Computed values

- InGaCrF6 (C2), at 300 K: r2SCAN+U phonon thermal conductivity in the a direction inside one 100 nm grain 0.79 W/m·K, lattice thermal conductivity κL of an individual 100 nm crystallite along the b axis 0.91 W/m·K, κL along c in a single 100 nm grain 0.44 W/m·K
- HgSbP (R3m): SevenNet-0 (machine-learned potential) (remark: doubtful: it relaxed to a cell whose proportions differ from the given one's by over 8%) enthalpy of formation 0.07 eV per atom
- ordered In0.875Ga0.125P (F-43m), P on the Ga site: HSE06 (remark: further charges may be stable) transition level ε(1+/2+) measured from the VBM 0.77 eV, transition level ε(1+/2+) measured down from the CBM 0.63 eV, transition level ε(0/1+) measured from the VBM 0.95 eV, transition level ε(0/1+) measured down from the CBM 0.45 eV
- Ba2PbO4 (001) (I4/mmm) on a BaTiO3 (100) (P4mm) substrate: r2SCAN+rVV10 separation work 1.22 J m-2, shortest interatomic distance across the interface 1.85 angstrom, interfacial dipole shift -3.03 eV
- lanthanum ditelluride (LaTe2) (Pma2), electron carriers: HSE06 + SOC absolute Seebeck coefficient S(T = 600 K) at doping level N = 1e+18 cm⁻³ 105 uV/K, absolute Seebeck coefficient S(T = 600 K) at doping level N = 1e+19 cm⁻³ 99 uV/K, absolute Seebeck coefficient S(T = 600 K) at doping level N = 1e+20 cm⁻³ 1 uV/K, absolute Seebeck coefficient S(T = 600 K) at doping level N = 1e+21 cm⁻³ -64 uV/K
- barium metatantalate (BaTa2O6) (P-31m): r2SCAN with HSE06 band edges p-type pinning level above the valence band edge 1.36 eV
- GaReSi (Fdd2): r2SCAN+rVV10 mass per unit volume 11.64 g/cc, cohesive energy (E_coh) 5.49 eV per atom
- Cs2SrSb4O12 (R-3): a learned potential, on slabs that it relaxed and DFT didn't ⟨γ⟩_Wulff (MLIP-relaxed slabs, not DFT-relaxed) 0.21 J m-2, surface area share of the dominant form in the equilibrium morphology (slabs relaxed by ML potential, not DFT) 84 %, equilibrium crystal shape (ECS) flatness (slabs relaxed by ML potential, not DFT) 9.49, elongation of the Wulff polyhedron based on surface slabs relaxed by a machine-learned force field instead of DFT 1, sphericity of the equilibrium crystal shape from slabs relaxed with a machine-learning potential rather than DFT 0.45
- Ti4InN3(0001) slab (P63/mmc), outermost layer Ti, subsurface N and, on the other side, outermost layer In, subsurface Ti: r2SCAN mean surface energy γ 1.98 J m-2, mean tensile surface stress averaged over in-plane directions 2.2 N/m
- BaCu2Ga (R-3m): r2SCAN Vzz at the Ba nucleus -17.5 ×10²¹ V/m², η of the EFG at Ba 0.00, unsigned quadrupole coupling constant (QCC) of Ba 99.8 MHz, position of the highest-frequency peak in the barium NQR spectrum 49.9 MHz, Vzz at the Cu nucleus 6.43 ×10²¹ V/m², η of the EFG at Cu 0.00
- Bi2O2Se (I4/mmm), +1% biaxial strain in the (100) plane: LDA lowest q = 0 optical phonon frequency ν_opt (minus sign if imaginary) 23.44 cm^-1
- Ba2Na3B6O12F (P63/m): r2SCAN mean net atomic charge of Na from Bader analysis 0.89 e, mean net atomic charge of Ba from Bader analysis 1.68 e, mean net atomic charge of B from Bader analysis 2.40 e, mean net atomic charge of O from Bader analysis -1.63 e, mean net atomic charge of F from Bader analysis -0.87 e
- Sc4Sb2AsTe (P2/m): r2SCAN elastic stiffness C46 16.7 GPa
- PtHg2Li3O6 (C2/m): r2SCAN enthalpy of formation -1.04 eV per atom
- scandium niobate (ScNbO4) (C2/c): r2SCAN rigidity modulus 54.6 GPa, Young's modulus E 148 GPa, negative ratio of transverse to axial strain 0.35, mass per unit volume 5.09 g/cc, bulk modulus of elasticity 157 GPa, universal elastic anisotropy (AU) 2.6
- Fe3VZr2 (P63/mmc): PBEsol net spin moment 0.38 μB/atom
- Al7P3As2Sb2 (R3m), on the lattice of Ga7P3As2Sb2: GW (G0W0@r2SCAN) theoretical smallest direct gap 1.610 eV
- PtScP(210) slab (Pnma): r2SCAN E_vac − EF 3.96 eV
- KLaNb2O6 (I-42m): SevenNet-l3i5 (machine-learned potential) atomic volume 13.4 Å3/atom
- Y8SiTe3S3 (R-3m): r2SCAN+rVV10 unscreened intraband plasma energy 2.24 eV, smallest eigenvalue of the unscreened plasma frequency tensor 1.56 eV, lowest plasmon energy 16.24 eV, fraction of incident sunlight absorbed by an opaque specimen 54 %, luminous transmittance T_lum for a 10 nm thin film 46 %, width of the hyperbolic frequency range 0.00 eV
- Cd2MgSe2S (Cmc21), electron carriers: HSE06 + SOC peak relaxation-time-normalized power factor at 300 K 1.7 ×10¹⁰ W/(m K² s), peak relaxation-time-normalized power factor at 600 K 4.7 ×10¹⁰ W/(m K² s), peak relaxation-time-normalized power factor at 900 K 8.4 ×10¹⁰ W/(m K² s)
- Ga6HgGeAs8(110) slab (F-43m): r2SCAN surface energy σ 0.58 J m-2
- Ni6NbTi (P-6m2): r2SCAN resistivity–mean free path product along the worst axis 29.5 ×10⁻¹⁶ Ω m²
- AuCu5Co4Hf6 (Amm2), at 8 GPa: OFR2 electronic DOS in a window of about ±0.4 eV centered on the Fermi energy 0.698 states/eV per atom